vdW-DF2 gives InScBi (No. 129) a unit cell volume of 183.1 Å³ and a number of atoms in the cell of 6.
EAM (force field) predicts that Fe6Co5Ni (No. 65) has a unit-cell volume of 273.5 Å³ and a number of formula units Z of 2.
vdW-DF2 gives IrRhHgGa (No. 216) a unit cell volume of 282.9 Å³, a number of atoms in the cell of 16 and a volume per atom of 17.68 Å³.
r2SCAN+rVV10 gives NaTaSe2 (P63/mmc) a unit cell volume (Z = 2) of 159.0 Å³.
GGA-PBEsol gives NiSi (No. 59) a unit cell volume (4 atoms) of 45.26 Å³.
HSE predicts that FrPtCl5F (No. 8) has a volume of the conventional unit cell (16 atoms) of 480.5 Å³.
Stillinger-Weber (force field) predicts that Cd3ZnS2Te2 (No. 156) has a unit cell volume of 222.3 Å³ and a number of formula units Z of 1.
GGA-PBEsol gives Sc2Co3Si5 (P4/mnc) a cell volume (Z = 4) of 524.4 Å³.
DFT-LDA predicts that SrS2 (No. 15) has a unit-cell volume (12 atoms) of 283.3 Å³ and a volume per atom of 23.61 Å³.
HSEsol predicts that Rb2CuTaS4 (No. 70) has a volume of the conventional unit cell of 1785 Å³ and a number of formula units Z of 8.
GGA-PBEsol predicts that MgZrAuPd (No. 216) has a volume of the conventional unit cell of 282.4 Å³ and a number of formula units Z of 4.
LAK predicts that TaRhNi (No. 194) has a unit-cell volume (Z = 2) of 86.62 Å³ and a volume per atom of 14.44 Å³.
SOGGA11 predicts that Ta2W2Cu (No. 139) has a volume of the unit cell (10 atoms) of 165.4 Å³.
HSE gives CsRbSrSe2O8 (No. 160) a unit cell volume (hexagonal axes, 39 atoms) of 685.2 Å³.
rev-vdW-DF2 predicts that BiTeI (No. 166) has a volume of the unit cell (hexagonal axes) of 691.4 Å³, a number of atoms in the cell of 18 and a volume per atom of 38.41 Å³.
r²SCAN gives Na2LiTlI4 (No. 65) a unit cell volume of 553.7 Å³ and a number of atoms in the cell of 16.
r²SCAN gives Ti2B (I4/mcm) a unit cell volume (12 atoms) of 151.6 Å³.
GGA-PBEsol gives PdCuSn2 (No. 164) a unit cell volume (Z = 1) of 75.96 Å³.
SG4 gives ScTeSe (No. 8) a unit cell volume (12 atoms) of 276.1 Å³.
r²SCAN gives MgCu5 (No. 65) a volume of the unit cell of 148.9 Å³ and a number of atoms in the cell of 12.
GGA-PBE predicts that Al6S7 (P21/m) has a volume of the conventional unit cell (Z = 2) of 484.1 Å³ and a volume per atom of 18.62 Å³.
r2SCAN+rVV10 predicts that Pb3SeTe2 (No. 164) has a volume of the unit cell (Z = 1) of 194.7 Å³.
r2SCAN-L gives Sc2Ge (P63/mmc) a unit cell volume (6 atoms) of 117.0 Å³.
GGA-PBEsol predicts that VNb (No. 65) has a unit cell volume of 61.27 Å³ and a number of formula units Z of 2.
GGA-PBE predicts that Sc3InGa2N6 (No. 12) has a unit-cell volume (24 atoms) of 270.5 Å³ and a volume per atom of 11.27 Å³.
r²SCAN predicts that Ba3V2O8 (R-3m) has a cell volume V (hexagonal axes) of 619.7 Å³, a number of atoms in the cell of 39 and a volume per atom of 15.89 Å³.
r2SCAN+rVV10 predicts that RbUI4 (No. 12) has a unit-cell volume (12 atoms) of 570.0 Å³.
PET-OMat-S (machine-learned potential) predicts that NbMo4 (No. 87) has a unit cell volume (10 atoms) of 162.5 Å³.
rSCAN predicts that MoSiB4 (P6/mmm) has a volume of the unit cell of 53.05 Å³, a number of formula units Z of 1 and a volume per atom of 8.841 Å³.
r²SCAN predicts that PtPb2 (No. 157) has a unit-cell volume (Z = 3) of 235.0 Å³ and a volume per atom of 26.11 Å³.
r²SCAN predicts that elpasolite Cs2NaYBr6 (No. 225) has a volume of the conventional unit cell (40 atoms) of 1458 Å³.
GGA-PBEsol gives Ta6HfRu (Fmmm) a cell volume V of 554.7 Å³, a number of atoms in the cell of 32 and a volume per atom of 17.33 Å³.